First-principles data

Crystal; Symmetry; System; Theory; Remark; Result; lab value
SiTe₃Y; P3̄1m; electron carriers; r2SCAN+SOC; The undoped crystal's own electrons and holes change the coefficient by 10 μV/K or more up to 10¹⁸ per cm³ at 900 K, and the second set's often at heavier doping and lower temperature too. Those values hang on the gap, and on giving electrons and holes the same relaxation time. r2SCAN usually makes a gap too narrow. HSE06 gives these bands a gap of 1.21 eV; "thermopower at 900 K for a doping level of 1e+18 cm⁻³ -442 μV/K; thermopower at 900 K for a doping level of 1e+19 cm⁻³ -450 μV/K; thermopower at 900 K for a doping level of 1e+20 cm⁻³ -260 μV/K; thermopower at 900 K for a doping level of 1e+21 cm⁻³ -88 μV/K"; -
germanium; Fm3̄m; without spin polarization; r²SCAN; -; "mass density 6.32 g/cm3; E_coh 3.29 eV per atom; D(EF) 0.43 per eV per atom"; "Ge (Fd-3m): cohesive energy 377 kJ/mol (atomisation enthalpy); Ge (fcc, Fd-3m): density 5.32 g/cm³ (293 K)"
In₂Pt; Fm3̄m; +0.75% strain applied along the [110] axis; SCAN+rVV10; -; "average DOS within approximately ±0.2 eV of the Fermi level 0.357 states/eV per atom; average electron speed at the Fermi level 11.83 10⁵ m/s; strain energy per atom 0.272 meV atom⁻¹; uniaxial normal stress (compression negative) 0.965 GPa"; -
AgTaSb2S6; P21/c; -; r2SCAN+rVV10; -; calculated Eg (direct) 0.82 eV; -
Ni2In-type calcium dihydride; P6₃/mmc; relaxed from Cmcm; PBEsol; -; "polycrystalline shear modulus in the Voigt-Reuss-Hill approximation 36.58 GPa; Young's modulus (Voigt–Reuss–Hill average) 89.23 GPa; structural energy difference relative to the Pnma form 43.15 meV atom⁻¹; Poisson's ratio (Hill) 0.220; isotropic aggregate VP 6.842 km/s"; -
MgO₂Zn; P3m1; lithium incorporated on the zinc sublattice (LiZn); r2SCAN with HSE06 band edges; further charges may be stable; "unpaired electron count at charge 0 1; unpaired electron count at charge -1 0.00"; -
Ca(NH2SO3)2·4H2O; C2/c; -; r2SCAN+rVV10; -; "zz component of the Ca electric-field-gradient tensor in its principal axis system -1.23 ×10²¹ V/m²; (Vxx − Vyy)/Vzz at the Ca site 0.04; absolute value of eQV_zz/h at the calcium nucleus 1.21 MHz; highest Ca NQR frequency 0.259 MHz; zz component of the N electric-field-gradient tensor in its principal axis system -9.64 ×10²¹ V/m²; (Vxx − Vyy)/Vzz at the N site 0.44"; -
Pt₂RhZn₆; C2/m; -; r²SCAN; -; incompressibility 147 GPa; -
Y2TaRu5Si2; P4/mbm; -; r²SCAN; -; formation enthalpy -0.73 eV per atom; -
B in place of Si at the interface of C49-TiSi2(021) on Si(110); -; 1.19×10¹⁴ per cm²; HSE06; "the contact is strongly strained; an idealized interface; the same calculation in r2SCAN failed its lab check"; "site energy w.r.t. the main interface site (substitutional, bulk-like Si) 1.05 eV; site energy when replacing a host atom in the third silicon atomic layer, with the main interface site taken as zero 0.42 eV; energy difference ΔE (substitutional site in the 2nd Si atomic plane minus main interfacial site) 0.00 eV; energy of the substitutional solute in the first atomic layer on the Si side, relative to the primary interface site 0.15 eV; energy difference between X_Si in bulk C49-TiSi₂ and the impurity at the main interface site (bulk minus interface) 0.44 eV"; -
spinel cadmium gallium oxide; Fd3̄m; -; PBEsol; -; "lowest optical phonon frequency at Γ (imaginary shown as negative) 129.1 cm-1; κl,avg (300 K) 11.54 W/m·K; directionally averaged lattice thermal conductivity at room temperature without isotope scattering 11.66 W/m·K"; -
CdTe₂Zn; I4̄2d; -; r2SCAN+rVV10; -; "dω_max/dP 7.9 cm-1/GPa; mode Grüneisen parameter γ of the highest optical phonon 2.06; min. Grüneisen γ (modes ≥ 50 cm-1) -0.7; K0 47 GPa"; -
Ba₂Cu₃ErO₆; P4/mmm; -; r²SCAN; -; "vibrational free energy at 50 K 49 meV atom⁻¹; vibrational free energy at 100 K 46 meV atom⁻¹; vibrational free energy at 200 K 31 meV atom⁻¹; vibrational free energy at 298 K 8 meV atom⁻¹; vibrational free energy at 600 K -103 meV atom⁻¹; vibrational free energy at 1000 K -307 meV atom⁻¹"; -
CuNbO₃; P2₁/c; electron carriers; HSE06+SOC; -; "(PF/τ)_max (300 K) 15 ×10¹⁰ W/(m K² s); (PF/τ)_max (600 K) 43 ×10¹⁰ W/(m K² s); (PF/τ)_max (900 K) 69 ×10¹⁰ W/(m K² s)"; -
CdMg₂Te₅Zn₂; I4̄m2; -; r2SCAN+rVV10; -; "square root of the per-axis mean-square displacement (MSD) of Mg at 0 K 0.063 Å; square root of the per-axis mean-square displacement (MSD) of Cd at 0 K 0.047 Å; square root of the per-axis mean-square displacement (MSD) of Zn at 0 K 0.052 Å; square root of the per-axis mean-square displacement (MSD) of Te at 0 K 0.042 Å"; -
Cd₄Se₅TeZn₂; P3m1; antimony incorporated on the selenium sublattice (SbSe) (site 2 of 5), 1 out of 15; r²SCAN; -; "a-axis length 4.255 Å; c 21.43 Å; average distance from the dopant site to its 4 nearest neighbors 2.726 Å; relative change in mean atomic volume 0.797 %"; -
Cd₂HgMgS₄; I4̄2m; -; PBEsol; -; incompressibility 60 GPa; -
CaCrMg₂N₄; Pmn2₁; p-type transport; r2SCAN+SOC; -; "thermopower at room temperature for a doping level of 1e+18 cm⁻³ 711 μV/K; thermopower at room temperature for a doping level of 1e+19 cm⁻³ 512 μV/K; thermopower at room temperature for a doping level of 1e+20 cm⁻³ 316 μV/K; thermopower at room temperature for a doping level of 1e+21 cm⁻³ 138 μV/K"; -
HfMnO₆Pt; P4₂nm; -; r2SCAN+U; -; ΔE to next VB (same spin) 0.00 eV; -
AsClHg₃S₄; P6₃mc; -; r²SCAN; -; me* 0.38 m_0; -
Br₆Fr₂Se; Fm3̄m; -; r2SCAN+rVV10; -; "energy above hull (E_hull) 0.0 meV atom⁻¹; mass density 5.29 g/cm3; formation energy with SOC -1.080 eV per atom"; -
Co2Ni3; C2/m; -; r²SCAN; -; DOS at EF 0.99 per eV per atom; -
CeNi2Al3; P6/mmm; (10-10) surface, ending in CeAl over Ni and, on the other side, ending in Ni over 2 Al; r²SCAN; -; "mean surface excess energy per unit area 1.43 J m⁻²; azimuthally averaged mean surface stress (tensile > 0) 0.7 N/m"; -
GeLiMn; F4̄3m; -; r²SCAN; -; "mass density 4.15 g/cm3; formation energy ΔEcp relative to the most competing phases 119 meV atom⁻¹; E_coh 3.08 eV per atom; D(EF) 0.22 per eV per atom"; -